Simulation summary

| Formula | Space group | Method | Result |
|---|---|---|---|
| monoclinic InAgTeS | No. 9 | r2SCAN+rVV10 | average QTAIM atomic volume of Ag 23.8 Å³; average QTAIM atomic volume of In 21.6 Å³; average QTAIM atomic volume of Te 40.1 Å³; average QTAIM atomic volume of S 28.2 Å³ |
| Ta2RhPt | I4/mmm | r2SCAN | average QTAIM atomic volume of Ta 13.6 Å³; average QTAIM atomic volume of Rh 16.8 Å³; average QTAIM atomic volume of Pt 19.4 Å³ |
| orthorhombic intermetallic Sc6PtCu5 | No. 65 | r2SCAN | average QTAIM atomic volume of Sc 11.3 Å³; average QTAIM atomic volume of Pt 28.6 Å³; average QTAIM atomic volume of Cu 21.7 Å³ |
| Ba2LaInTe4 | P2/m | r2SCAN+rVV10 | average QTAIM atomic volume of Ba 29.6 Å³; average QTAIM atomic volume of La 24.7 Å³; average QTAIM atomic volume of In 29.9 Å³; average QTAIM atomic volume of Te 50.3 Å³ |